crystal, space group, theory, mean Bader basin volume (Ni) [Å³], mean Bader basin volume (Cr) [Å³], mean Bader basin volume (Te) [Å³]
NiCrTe4, P2/m, r²SCAN+rVV10, 12.7, 11.9, 30.7